Formula  Symmetry  Case  Theory  Remark  Result
Hf–Al–Zr–Si–O glass (16 at.% Hf, 8.7 at.% Al, 5.9 at.% Zr, 4.2 at.% Si and 65.2 at.% O)  -  -  r2SCAN+rVV10  a learned potential made the glass  S$_{vib}$(300 K) 2.13 k_B per atom; zero-point energy 77.3 meV per atom
Zr4Co7Ge6  Im-3m  -  DFT-r2SCAN  -  energy above the ground-state hull 0.0 meV per atom; cohesive energy 5.19 eV atom⁻¹; density of states at the Fermi level 0.40 per eV per atom; Sommerfeld parameter γ from the bare DOS at E$_{F}$ 16.0 mJ/(mol K²); volumetric mass density 8.32 g cm⁻³
Ta$_{2}$NbAu  P4/mmm  -  PBEsol+DMFT  -  Sommerfeld coefficient 8.096 mJ/(mol K²)
B$_{6}$AsP$_{5}$  C222  -  r2SCAN, harmonic  -  upper edge divided by lower edge of the lowest-frequency gap in the r2SCAN phonon spectrum (set to 1 without a gap) 1.29; zero-point energy E$_{ZP}$ from r2SCAN phonons 98.9 meV per atom; harmonic vibrational entropy at 298 K from r2SCAN 127 J/(mol K)
Ni3Sn-type MoRh$_{3}$  -  -  PBEsol+DMFT  -  Sommerfeld coefficient 9.276 mJ/(mol K²)
Mn$_{4}$Al$_{3}$  C2/m  -  DFT-r2SCAN  -  molar heat capacity at constant volume at 50 K 27.3 J/(mol K); molar heat capacity at constant volume at 100 K 88.2 J/(mol K); molar heat capacity at constant volume at 200 K 142.8 J/(mol K); molar heat capacity at constant volume at 298 K 158.9 J/(mol K); molar heat capacity at constant volume at 600 K 170.8 J/(mol K); molar heat capacity at constant volume at 1000 K 172.9 J/(mol K)
Y$_{6}$MgIn$_{5}$  Cmmm  -  DFT-r2SCAN  -  energy above the ground-state hull 31 meV per atom; cohesive energy 3.76 eV atom⁻¹; density of states at the Fermi level 0.47 per eV per atom; Sommerfeld parameter γ from the bare DOS at E$_{F}$ 13.4 mJ/(mol K²); volumetric mass density 5.91 g cm⁻³
Y$_{8}$Zn  I4/mmm  -  DFT-r2SCAN  -  energy above the ground-state hull 162 meV per atom; cohesive energy 3.75 eV atom⁻¹; density of states at the Fermi level 1.10 per eV per atom; Sommerfeld parameter γ from the bare DOS at E$_{F}$ 23.40 mJ/(mol K²); volumetric mass density 4.63 g cm⁻³
CaY$_{2}$O$_{4}$  Pnma  -  a learned potential, harmonic, on a structure that the potential relaxed and DFT didn't  -  MLIP ratio of the top to the bottom of the first phonon gap (1 if gapless) 1.1; zero-point energy from a machine-learned potential 57.2 meV per atom; vibrational entropy at 298 K from a machine-learning potential 147.0 J/(mol K)
CaIrInGa  C2/m  -  DFT-r2SCAN  -  energy above the ground-state hull 21 meV per atom; cohesive energy 4.23 eV atom⁻¹; density of states at the Fermi level 0.48 per eV per atom; Sommerfeld parameter γ from the bare DOS at E$_{F}$ 4.56 mJ/(mol K²); volumetric mass density 8.28 g cm⁻³; SOC-corrected formation energy -0.605 eV atom⁻¹
amorphous Si51C28N15H6 at 2.191 g/cm³  -  -  r2SCAN+rVV10  a learned potential made the glass  S$_{vib}$(300 K) 1.44 k_B per atom; zero-point energy 101 meV per atom
amorphous Si67H20N7C6 at 2.205 g/cm³  -  -  r2SCAN+rVV10  a learned potential made the glass; the alloy has partly unmixed  S$_{vib}$(300 K) 1.95 k_B per atom; zero-point energy 109 meV per atom
ZrVSe2Te2  P2/m  -  PBEsol+DMFT  -  Sommerfeld coefficient 34.572 mJ/(mol K²)
Sc$_{5}$TiZn$_{6}$  Cmmm  -  DFT-r2SCAN  -  energy above the ground-state hull 15 meV per atom; cohesive energy 3.17 eV atom⁻¹; density of states at the Fermi level 0.65 per eV per atom; Sommerfeld parameter γ from the bare DOS at E$_{F}$ 18.4 mJ/(mol K²); volumetric mass density 5.12 g cm⁻³
V$_{2}$Ga  Fmmm  -  PBEsol+DMFT  -  Sommerfeld coefficient 8.562 mJ/(mol K²)
Mn$_{3}$FeO$_{4}$  I$\bar{4}$2m  temperature: 300  PET-OMat, anharmonic (SCPH), at 300 K, on a structure that the potential relaxed and DFT didn't  -  SCPH atomic volume at room temperature using a machine learning interatomic potential 14.13 Å³/atom; SCPH vibrational entropy S$_{vib}$ at room temperature (MLIP) 199.2 J/(mol K)
Pt$_{2}$AuGe$_{4}$  R$\bar{3}$m  -  DFT-r2SCAN  -  energy above the ground-state hull 61 meV per atom; cohesive energy 4.56 eV atom⁻¹; density of states at the Fermi level 0.32 per eV per atom; Sommerfeld parameter γ from the bare DOS at E$_{F}$ 5.32 mJ/(mol K²); volumetric mass density 11.31 g cm⁻³; SOC-corrected formation energy -0.223 eV atom⁻¹
Ca$_{2}$Pt$_{4}$Ga$_{3}$Si  P$\bar{4}$m2  -  DFT-r2SCAN  -  energy above the ground-state hull 31 meV per atom; cohesive energy 4.96 eV atom⁻¹; density of states at the Fermi level 0.44 per eV per atom; Sommerfeld parameter γ from the bare DOS at E$_{F}$ 10.5 mJ/(mol K²); volumetric mass density 9.96 g cm⁻³; SOC-corrected formation energy -0.932 eV atom⁻¹
La$_{4}$IrAl  F$\bar{4}$3m  -  DFT-r2SCAN  -  energy above the ground-state hull 4 meV per atom; cohesive energy 4.92 eV atom⁻¹; density of states at the Fermi level 0.98 per eV per atom; Sommerfeld parameter γ from the bare DOS at E$_{F}$ 13.86 mJ/(mol K²); volumetric mass density 7.26 g cm⁻³; SOC-corrected formation energy -0.501 eV atom⁻¹
FeV3S6  R-3  -  DFT-r2SCAN  -  energy above the ground-state hull 49 meV per atom; cohesive energy 4.66 eV atom⁻¹; density of states at the Fermi level 0.58 per eV per atom; Sommerfeld parameter γ from the bare DOS at E$_{F}$ 13.8 mJ/(mol K²); volumetric mass density 3.86 g cm⁻³
ScRhIn$_{5}$  P4/mmm  -  PBEsol+DMFT  -  Sommerfeld coefficient 5.383 mJ/(mol K²)
Pd$_{4}$Pt$_{2}$Au$_{3}$  C2/m  -  DFT-r2SCAN  -  energy above the ground-state hull 55 meV per atom; cohesive energy 4.26 eV atom⁻¹; density of states at the Fermi level 0.99 per eV per atom; Sommerfeld parameter γ from the bare DOS at E$_{F}$ 21.06 mJ/(mol K²); volumetric mass density 16.41 g cm⁻³; SOC-corrected formation energy -0.044 eV atom⁻¹
Y$_{3}$Pd$_{20}$Ge$_{6}$  Fm$\bar{3}$m  -  DFT-r2SCAN  -  energy above the ground-state hull 11 meV per atom; cohesive energy 4.74 eV atom⁻¹; density of states at the Fermi level 0.38 per eV per atom; Sommerfeld parameter γ from the bare DOS at E$_{F}$ 26.1 mJ/(mol K²); volumetric mass density 9.86 g cm⁻³
TiNb$_{3}$Te$_{3}$I$_{5}$  R3m  -  r2SCAN+rVV10, harmonic, at constant volume  -  r2SCAN harmonic phonon heat capacity at 298 K 287 J/(mol K)